First-principles data

When hexagonal Dy3CuSnSe7 (P63) is calculated with r²SCAN, the heat capacity at 50 K and constant volume is 128 J/(mol K), the heat capacity at 100 K and constant volume is 222 J/(mol K), the heat capacity at 200 K and constant volume is 275 J/(mol K), the heat capacity at 298 K and constant volume is 288 J/(mol K), the heat capacity at 600 K and constant volume is 296 J/(mol K) and the heat capacity at 1000 K and constant volume is 299 J/(mol K).
We ran r²SCAN on Gd2Mo3O12 (C2/c) and found that its heat capacity at 50 K and constant volume is 63 J/(mol K), its heat capacity at 100 K and constant volume is 150 J/(mol K), its heat capacity at 200 K and constant volume is 258 J/(mol K), its heat capacity at 298 K and constant volume is 316 J/(mol K), its heat capacity at 600 K and constant volume is 386 J/(mol K) and its heat capacity at 1000 K and constant volume is 410 J/(mol K).
When K2B6H6 (Fm-3m) is calculated with r²SCAN, the heat capacity at 50 K and constant volume is 46 J/(mol K), the heat capacity at 100 K and constant volume is 81 J/(mol K), the heat capacity at 200 K and constant volume is 120 J/(mol K), the heat capacity at 298 K and constant volume is 164 J/(mol K), the heat capacity at 600 K and constant volume is 249 J/(mol K) and the heat capacity at 1000 K and constant volume is 295 J/(mol K).
When monoclinic Bi2CuPtO6 (P21/c) is calculated with r²SCAN, the heat capacity at 50 K and constant volume is 46 J/(mol K), the heat capacity at 100 K and constant volume is 96 J/(mol K), the heat capacity at 200 K and constant volume is 167 J/(mol K), the heat capacity at 298 K and constant volume is 202 J/(mol K), the heat capacity at 600 K and constant volume is 235 J/(mol K) and the heat capacity at 1000 K and constant volume is 244 J/(mol K).
When orthorhombic Rh2Sn (Pnma) is calculated with r²SCAN, the heat capacity at 50 K and constant volume is 24.3 J/(mol K), the heat capacity at 100 K and constant volume is 51.9 J/(mol K), the heat capacity at 200 K and constant volume is 67.5 J/(mol K), the heat capacity at 298 K and constant volume is 71.4 J/(mol K), the heat capacity at 600 K and constant volume is 74.1 J/(mol K) and the heat capacity at 1000 K and constant volume is 74.4 J/(mol K).
When Zn4TeSe2S (I-42m) is calculated with r²SCAN, the heat capacity at 50 K and constant volume is 64.8 J/(mol K), the heat capacity at 100 K and constant volume is 129.6 J/(mol K), the heat capacity at 200 K and constant volume is 176.0 J/(mol K), the heat capacity at 298 K and constant volume is 188.0 J/(mol K), the heat capacity at 600 K and constant volume is 196.8 J/(mol K) and the heat capacity at 1000 K and constant volume is 198.4 J/(mol K).
We ran r²SCAN on triclinic AuIn3O6 (P-1) and found that its heat capacity at 50 K and constant volume is 35 J/(mol K), its heat capacity at 100 K and constant volume is 87 J/(mol K), its heat capacity at 200 K and constant volume is 160 J/(mol K), its heat capacity at 298 K and constant volume is 197 J/(mol K), its heat capacity at 600 K and constant volume is 234 J/(mol K) and its heat capacity at 1000 K and constant volume is 243 J/(mol K).
We ran r²SCAN on Ba2Zn2As2O (C2/m) and found that its heat capacity at 50 K and constant volume is 67.2 J/(mol K), its heat capacity at 100 K and constant volume is 122.5 J/(mol K), its heat capacity at 200 K and constant volume is 156.8 J/(mol K), its heat capacity at 298 K and constant volume is 165.9 J/(mol K), its heat capacity at 600 K and constant volume is 172.2 J/(mol K) and its heat capacity at 1000 K and constant volume is 173.6 J/(mol K).
We ran r2SCAN+U on tetragonal SrFeF4 (I4/mcm) and found that its heat capacity at 50 K and constant volume is 33.0 J/(mol K), its heat capacity at 100 K and constant volume is 75.0 J/(mol K), its heat capacity at 200 K and constant volume is 117.6 J/(mol K), its heat capacity at 298 K and constant volume is 132.6 J/(mol K), its heat capacity at 600 K and constant volume is 145.2 J/(mol K) and its heat capacity at 1000 K and constant volume is 148.2 J/(mol K).
When NbCoSn (F-43m) is calculated with r²SCAN, the heat capacity at 50 K and constant volume is 14.1 J/(mol K), the heat capacity at 100 K and constant volume is 40.8 J/(mol K), the heat capacity at 200 K and constant volume is 63.0 J/(mol K), the heat capacity at 298 K and constant volume is 69.0 J/(mol K), the heat capacity at 600 K and constant volume is 73.2 J/(mol K) and the heat capacity at 1000 K and constant volume is 74.4 J/(mol K).
As measured, Re (P63/mmc) has a heat capacity of 25.7 J/(mol K) (hcp, 293 K). When hexagonal close-packed Re is calculated with r²SCAN, the heat capacity at 50 K and constant volume is 8.7 J/(mol K), the heat capacity at 100 K and constant volume is 18.2 J/(mol K), the heat capacity at 200 K and constant volume is 22.9 J/(mol K), the heat capacity at 298 K and constant volume is 24.0 J/(mol K), the heat capacity at 600 K and constant volume is 24.7 J/(mol K) and the heat capacity at 1000 K and constant volume is 24.9 J/(mol K).
When monoclinic Gd2SiO5 (C2/c) is calculated with r²SCAN, the heat capacity at 50 K and constant volume is 28.0 J/(mol K), the heat capacity at 100 K and constant volume is 66.4 J/(mol K), the heat capacity at 200 K and constant volume is 118.4 J/(mol K), the heat capacity at 298 K and constant volume is 146.4 J/(mol K), the heat capacity at 600 K and constant volume is 180.8 J/(mol K) and the heat capacity at 1000 K and constant volume is 192.0 J/(mol K).
When orthorhombic Sb2O2(SO4) (P21212) is calculated with r2SCAN+rVV10, the heat capacity at 50 K and constant volume is 39.6 J/(mol K), the heat capacity at 100 K and constant volume is 79.2 J/(mol K), the heat capacity at 200 K and constant volume is 127.8 J/(mol K), the heat capacity at 298 K and constant volume is 157.5 J/(mol K), the heat capacity at 600 K and constant volume is 198.9 J/(mol K) and the heat capacity at 1000 K and constant volume is 214.2 J/(mol K).
We ran r2SCAN+rVV10 on monoclinic CsSnCl3 (P21/c) and found that its heat capacity at 50 K and constant volume is 66.5 J/(mol K), its heat capacity at 100 K and constant volume is 98.5 J/(mol K), its heat capacity at 200 K and constant volume is 116.0 J/(mol K), its heat capacity at 298 K and constant volume is 120.5 J/(mol K), its heat capacity at 600 K and constant volume is 123.5 J/(mol K) and its heat capacity at 1000 K and constant volume is 124.5 J/(mol K).
When Cu2SnSe2S (Cmc21) is calculated with r²SCAN, the heat capacity at 50 K and constant volume is 54.0 J/(mol K), the heat capacity at 100 K and constant volume is 100.8 J/(mol K), the heat capacity at 200 K and constant volume is 133.2 J/(mol K), the heat capacity at 298 K and constant volume is 141.6 J/(mol K), the heat capacity at 600 K and constant volume is 147.6 J/(mol K) and the heat capacity at 1000 K and constant volume is 148.8 J/(mol K).
We ran r²SCAN on orthorhombic YBO2Se (Cmc21) and found that its heat capacity at 50 K and constant volume is 24.5 J/(mol K), its heat capacity at 100 K and constant volume is 51.5 J/(mol K), its heat capacity at 200 K and constant volume is 75.0 J/(mol K), its heat capacity at 298 K and constant volume is 87.5 J/(mol K), its heat capacity at 600 K and constant volume is 107.5 J/(mol K) and its heat capacity at 1000 K and constant volume is 117.0 J/(mol K).
We ran r2SCAN+U on orthorhombic Al4VO7 (Cmcm) and found that its heat capacity at 50 K and constant volume is 17 J/(mol K), its heat capacity at 100 K and constant volume is 64 J/(mol K), its heat capacity at 200 K and constant volume is 143 J/(mol K), its heat capacity at 298 K and constant volume is 196 J/(mol K), its heat capacity at 600 K and constant volume is 264 J/(mol K) and its heat capacity at 1000 K and constant volume is 286 J/(mol K).
In the lab, TlI (Cmcm) shows a heat capacity of 52.5 J/(mol K) (298.15 K). When orthorhombic TlI is calculated with r2SCAN+rVV10, the heat capacity at 50 K and constant volume is 41.4 J/(mol K), the heat capacity at 100 K and constant volume is 47.4 J/(mol K), the heat capacity at 200 K and constant volume is 49.2 J/(mol K), the heat capacity at 298 K and constant volume is 49.6 J/(mol K), the heat capacity at 600 K and constant volume is 49.8 J/(mol K) and the heat capacity at 1000 K and constant volume is 49.8 J/(mol K).
When monoclinic TlCuPO4 (C2/c) is calculated with r²SCAN, the heat capacity at 50 K and constant volume is 37.8 J/(mol K), the heat capacity at 100 K and constant volume is 65.8 J/(mol K), the heat capacity at 200 K and constant volume is 102.2 J/(mol K), the heat capacity at 298 K and constant volume is 124.6 J/(mol K), the heat capacity at 600 K and constant volume is 155.4 J/(mol K) and the heat capacity at 1000 K and constant volume is 166.6 J/(mol K).
When BaAl2Ti2O8 (P-3) is calculated with r²SCAN, the heat capacity at 50 K and constant volume is 46 J/(mol K), the heat capacity at 100 K and constant volume is 104 J/(mol K), the heat capacity at 200 K and constant volume is 182 J/(mol K), the heat capacity at 298 K and constant volume is 230 J/(mol K), the heat capacity at 600 K and constant volume is 291 J/(mol K) and the heat capacity at 1000 K and constant volume is 311 J/(mol K).
When tetragonal Na2HgO2 (I4/mmm) is calculated with r²SCAN, the heat capacity at 50 K and constant volume is 28.0 J/(mol K), the heat capacity at 100 K and constant volume is 62.0 J/(mol K), the heat capacity at 200 K and constant volume is 95.0 J/(mol K), the heat capacity at 298 K and constant volume is 108.0 J/(mol K), the heat capacity at 600 K and constant volume is 120.0 J/(mol K) and the heat capacity at 1000 K and constant volume is 123.0 J/(mol K).
We ran r²SCAN on trigonal MgPdF6 (P-31c) and found that its heat capacity at 50 K and constant volume is 22.4 J/(mol K), its heat capacity at 100 K and constant volume is 68.0 J/(mol K), its heat capacity at 200 K and constant volume is 128.8 J/(mol K), its heat capacity at 298 K and constant volume is 159.2 J/(mol K), its heat capacity at 600 K and constant volume is 187.2 J/(mol K) and its heat capacity at 1000 K and constant volume is 195.2 J/(mol K).
We ran r2SCAN+U on tapiolite FeTa2O6 and found that its heat capacity at 50 K and constant volume is 27.0 J/(mol K), its heat capacity at 100 K and constant volume is 71.1 J/(mol K), its heat capacity at 200 K and constant volume is 136.8 J/(mol K), its heat capacity at 298 K and constant volume is 171.0 J/(mol K), its heat capacity at 600 K and constant volume is 207.9 J/(mol K) and its heat capacity at 1000 K and constant volume is 217.8 J/(mol K).
We ran r²SCAN on monoclinic NdCrOS2 (C2/m) and found that its heat capacity at 50 K and constant volume is 17.5 J/(mol K), its heat capacity at 100 K and constant volume is 51.5 J/(mol K), its heat capacity at 200 K and constant volume is 92.0 J/(mol K), its heat capacity at 298 K and constant volume is 107.5 J/(mol K), its heat capacity at 600 K and constant volume is 120.0 J/(mol K) and its heat capacity at 1000 K and constant volume is 123.0 J/(mol K).